{"formula": "CaPd3Sn2", "sg": "C2/m", "case": "(11-3) surface", "xc": "RPBE", "C adsorption energy (RPBE) [eV]": 3.178, "*CH3 adsorption energy ΔE from RPBE [eV]": 0.78, "RPBE adsorption energy of C relative to that of CH3 [eV]": 2.40}
{"formula": "CuCdGe3As5", "sg": "No. 1", "xc": "r2SCAN+rVV10", "V/N [Å³/atom]": 23}
{"formula": "La8P4Se3", "sg": "No. 12", "xc": "r2SCAN+rVV10", "Drude plasma frequency [eV]": 2.84, "rms Fermi velocity ⟨v_F²⟩^(1/2) [×10⁵ m/s]": 4.08, "ρ_0λ product [×10⁻¹⁶ Ω m²]": 28.2, "ħω_p,min [eV]": 2.62, "maximum plasma frequency [eV]": 3.00, "figure of merit ρλ along the optimal transport axis [×10⁻¹⁶ Ω m²]": 26.6}
{"formula": "Ag6GeO4(SeO4)", "sg": "No. 141", "xc": "r2SCAN meta-GGA", "C11 [GPa]": 96.4, "C12 [GPa]": 64.3, "C13 [GPa]": 65.6, "C33 [GPa]": 107, "C44 [GPa]": 27.2, "C66 [GPa]": 24.9}
{"formula": "PaGeSe3", "sg": "Pmc21", "xc": "r2SCAN+rVV10", "m_h* along c [mₑ]": 0.80, "m_h* (∥ a) [mₑ]": 1.0, "effective mass of holes in the b direction [mₑ]": 6.2}
{"formula": "Li6BeI8", "sg": "Fm-3m", "case": "(110) surface", "xc": "r2SCAN meta-GGA", "surface ionization potential [eV]": 6.2}
{"formula": "rhombohedral thallium antimony telluride (10-14) with a cubic Mg3NF3(100) overlayer", "xc": "r2SCAN+rVV10 with HSE06 band edges", "VBO (film − the substrate) [eV]": -2.33}
{"formula": "MoGe", "sg": "No. 63", "case": "non-spin-polarized", "xc": "r2SCAN+rVV10", "V/N [Å³/atom]": 15}
{"formula": "Heusler TiNi2Ga", "case": "(1 1 0) slab, film 4.1 angstroms in thickness", "xc": "r2SCAN meta-GGA", "surface energy [J/m2]": 1.9}
{"formula": "LiAuF4", "sg": "No. 15", "case": "O substitutional on F, on the 8f position with (x, y, z) = (0.11, 0.1, 0.68)", "xc": "r2SCAN with HSE06 band edges", "(0/−1) CTL above the VBM [eV]": 3.57, "(0/−1) CTL below the CBM [eV]": 0.77}
{"formula": "NiRhSi2", "sg": "P4mm", "xc": "r2SCAN meta-GGA", "⟨q_Bader⟩(Ni) [e]": -0.44, "⟨q_Bader⟩(Rh) [e]": -0.96, "⟨q_Bader⟩(Si) [e]": 0.70}
{"formula": "a-LaSiO (atomic ratio La:Si:O = 18.2:18.2:63.6)", "case": "Cu substitutional on Si", "xc": "HSE06 hybrid DFT", "remark": "this method missed its lab check; a learned potential made the glass", "standard deviation of the vertical 0 → -1 trap level above the valence band edge, taken over sites [eV]": 1.17, "standard deviation of the vertical -1 → -2 trap level above the valence band edge, taken over sites [eV]": 0.32, "standard deviation of the vertical -2 → -1 trap level above the valence band edge, taken over sites [eV]": 0.30, "standard deviation of the vertical -2 → -3 trap level above the valence band edge, taken over sites [eV]": 0.28, "standard deviation of the vertical -3 → -2 trap level above the valence band edge, taken over sites [eV]": 0.31}
{"formula": "Bi2Al4O9", "sg": "Pbam", "case": "interstitial H", "xc": "r2SCAN with HSE06 band edges", "(+1/−1) CTL above the VBM [eV]": 3.22, "(+1/−1) CTL below the CBM [eV]": 0.88}
{"formula": "Ba3Sc2ZrO9", "sg": "No. 164", "xc": "r2SCAN meta-GGA", "remark": "metallic, and in good metals electrons carry most of the heat", "B/G": 1.98, "speed of longitudinal sound waves [km s⁻¹]": 6.42, "sound velocity v_T (shear mode) [km s⁻¹]": 3.53, "v_m [km s⁻¹]": 3.93, "T_Debye [K]": 478, "minimal lattice thermal conductivity (k_min) [W/m-K]": 1.2}
{"formula": "stibiocolumbite (NbSbO4)", "case": "interstitial Sb, at the allowed chemical potentials that minimize its formation energy", "xc": "r2SCAN with HSE06 band edges", "remark": "further charges may be stable", "charge-state +5 formation energy (E_F at the VB maximum) [eV]": -6.69, "charge-state +4 formation energy (E_F at the VB maximum) [eV]": -4.93, "charge-state +3 formation energy (E_F at the VB maximum) [eV]": -3.90, "charge-state +2 formation energy (E_F at the VB maximum) [eV]": -0.56, "charge-state +1 formation energy (E_F at the VB maximum) [eV]": 2.07}
{"formula": "BaLaAs2S6", "sg": "No. 14", "xc": "r2SCAN+rVV10", "electron m* (∥ a) [mₑ]": 0.41, "electron effective mass along the b axis [mₑ]": 3.2, "effective electron mass along c* [mₑ]": 4.7}
{"formula": "calcium-ferrite-type CaGa2O4", "xc": "r2SCAN meta-GGA", "effective mass of electrons [mₑ]": 0.33}
{"formula": "Ta2VSi2", "sg": "No. 127", "xc": "r2SCAN meta-GGA", "μ_0M [T]": 0.13, "spin polarization at the Fermi level [%]": 29}
{"formula": "La6Mg23Bi", "sg": "Fm-3m", "xc": "r2SCAN meta-GGA", "bare Drude plasma energy [eV]": 1.93, "energy of the lowest plasmon mode [eV]": 10.70, "Q_LSP (−ε′/ε″) at 633 nm": 0.56, "opaque-surface solar absorptance α_sol [%]": 34, "daylight transmittance of a 10 nm film [%]": 26, "absorptive part ε_2 of the interband dielectric function averaged from 800 to 2500 nm": 53}
{"formula": "Hf4AlGeC2", "sg": "No. 187", "xc": "r2SCAN meta-GGA", "σ_abs/V for a small spherical nanoparticle in water at λ = 400–700 nm [μm²/μm³]": 16, "σ_abs/V for a small spherical nanoparticle in water at λ = 700–1350 nm [μm²/μm³]": 5.3}
{"formula": "Ba3AlSb3", "sg": "No. 64", "case": "electron carriers", "xc": "HSE06 + spin-orbit coupling", "Seebeck coefficient S at T = 600 K and doping concentration 1e+18 cm⁻³ [μV K⁻¹]": -519, "Seebeck coefficient S at T = 600 K and doping concentration 1e+19 cm⁻³ [μV K⁻¹]": -324, "Seebeck coefficient S at T = 600 K and doping concentration 1e+20 cm⁻³ [μV K⁻¹]": -154}
{"formula": "wurtzite CdSe", "sg": "No. 186", "case": "structure relaxed with r2SCAN+rVV10", "xc": "HSE06 with spin-orbit coupling", "calculated E_g [eV]": 1.4, "measured": "band gap 1.74 eV (300 K)"}
{"formula": "Rb3Li2VF8", "sg": "No. 164", "xc": "r2SCAN+U", "effective DOS N_v (T = 300 K) [cm^-3]": 1.7e+21, "energy separation to the next valence band of the same spin [eV]": 0.00, "energy distance to the opposite-spin VBM [eV]": 1.54}
{"formula": "Ti5Al2", "sg": "No. 12", "xc": "r2SCAN meta-GGA", "n(Ti 3d) per atom summed over filled states": 2.9, "Ti 3d-band center vs. E_F (occupied states) [eV]": -1.23, "n(Al 3p) per atom summed over filled states": 2.6, "Al 3p-band center vs. E_F (occupied states) [eV]": -2.52}